Simulation summary

| Compound | Symmetry | System | Theory | Remark | Result | experimental value |
|---|---|---|---|---|---|---|
| TiMo2Cu | F-43m | - | EAM (force field) | - | lowest q = 0 optical phonon frequency ν_opt (minus sign if imaginary) 194.6 cm-1 | - |
| Co₂P₂SeS | P2₁ | - | PBEsol | - | polycrystalline shear wave velocity 4.609 km s⁻¹; Debye temperature from elastic wave velocities 637.8 K | - |
| Zn2LaBiO6 | R-3 | +3.6% shear strain between [11-20] and [1-100] | vdW-DF-C09 | - | calculated direct gap E_g,dir 1.785 eV | - |
| FeIn₂SiSe₆ | P6₃/mcm | - | r²SCAN+rVV10 | - | largest atomic magnetic moment 3.40 μ_B; magnetization 0.00 T; energy gain of the FM state over the most stable alternative spin configuration -66 meV per magnetic atom | - |
| Zr4CuGa | P4/mcc | - | r2SCAN | - | ω_p 2.92 eV; Fermi velocity v_F (rms) 2.59 ×10⁵ m/s; ρλ 16.8 ×10⁻¹⁶ Ω m²; minimum plasma energy ħω_p 2.49 eV; highest plasma frequency ω_p in any direction 3.63 eV; ρ_0λ along the best axis 11.7 ×10⁻¹⁶ Ω m² | - |
| Lu₂Cu₂O₂SeS | P4mm | - | r²SCAN+SOC | - | r2SCAN band gap with spin-orbit coupling 1.60 eV | - |
| Ca₄RuSn | C2/c | - | r2SCAN | - | Ru-site μ_spin magnitude (incl. SOC) 0.80 μ_B; total spin magnetic moment with spin-orbit coupling 0.62 μB per formula unit | - |
| La₀.₄₇Hf₀.₃Al₀.₂₃O₁.₆₅ glass | - | - | r²SCAN+rVV10 | a learned potential made the glass | high-frequency relative permittivity (ε_∞) 3.96; static permittivity ε_s 20.8 | - |
| SrCu₂Si₂ | I4/mmm | - | r2SCAN | - | average Bader charge of Sr 1.35 e; average Bader charge of Cu -0.24 e; average Bader charge of Si -0.43 e | - |
| wurtzite-stannite Cu₂CdGeS₄ | - | gap: HSE06, wavelength: 589, thickness: 500 | an independent-particle absorption spectrum (r²SCAN, shifted to HSE06's gap) | - | calculated blueshift of the optical absorption onset from the electronic band gap 0.11 eV; refractive index at 589 nm 2.84; birefringence at 589 nm 0.193 | - |
| TiRh₄ZnCdAl | P4mm | +3% uniaxial deformation along [001] | SevenNet-0 (machine-learned potential) | - | mean atomic volume 14.8 Å³/atom | - |
| Co3Ni | I4/mmm | double counting: fixed, bands: r2scan, kelvin: 600 | r²SCAN+DMFT at 600 K with a fixed double counting | - | magnetic-ion contribution to the states at the poorer edge of the DMFT gap (0 if there is no gap or a wide band sets it) 0.00 % | - |
| InGa₆P₄Sb₃ | Cm | +0.5% uniaxial deformation along [010] | SevenNet-l3i5 (machine-learned potential) | - | E_strain 0.146 meV/atom; uniaxial stress (tension positive) 0.375 GPa | - |
| NaBS₂O₈ | P2/c | absolute temperature 300 K | r2SCAN | - | phonon frequency below which 90% of the heat is carried 637 cm-1 | - |
| C2H7CuNO6P2 | P21/c | - | r²SCAN+rVV10 | - | mean Bader atomic volume of nitrogen 9.8 Å³; mean Bader atomic volume of hydrogen 4.0 Å³; mean Bader atomic volume of copper 9.9 Å³; mean Bader atomic volume of carbon 10.0 Å³; mean Bader atomic volume of phosphorus 3.5 Å³; mean Bader atomic volume of oxygen 16.6 Å³ | - |
| AgZnGaSe₃ | C222₁ | - | r2SCAN | - | calculated E_g^dir 1.01 eV | - |
| TaSe2 | R-3m | (01-111) surface, ending in Se over Se, Ta and Se | r²SCAN+rVV10 | - | mean in-plane tensile surface stress 0.3 N/m | - |
| CuAl₂O₄ | Fd-3m | - | r2SCAN | - | lattice parameter along the a axis 8.071 Å | a = 8.078 Å (spinel) |
| VCrB₄ | Pmmm | - | LDA (VWN) | - | net magnetic moment μ 0.12 Bohr magnetons per atom | - |
| Li₂NiZrO₄ | I-4m2 | - | r²SCAN+U | - | nearest-neighbour Zr–O distance 2.07 Å; nearest-neighbour Ni–O distance 2.10 Å; nearest-neighbour Li–O distance 2.11 Å | - |
| Rb₂Ge₄O₇ | P-3m1 | - | r²SCAN shifted to the HSE06 gap | - | n_∞ 1.79; ε_∞ 3.19; refractive index at 589 nm 1.83; Δn(λ → ∞) 0.045; birefringence at 589 nm 0.055; V_d 26 | - |
| ScNb₂Al | P4/mmm | - | PBEsol | - | lowest q = 0 optical phonon frequency ν_opt (minus sign if imaginary) 157.7 cm-1 | - |
| Ba₂RhIn₂ | C2/m | - | r2SCAN | - | principal EFG component V_zz at the Rh site -6.19 ×10²¹ V/m²; η_Q(Rh) 0.21 | - |
| CePd₅Ag₂ | I4/mmm | - | r²SCAN+rVV10 | - | net magnetic moment μ 0.00 Bohr magnetons per atom | - |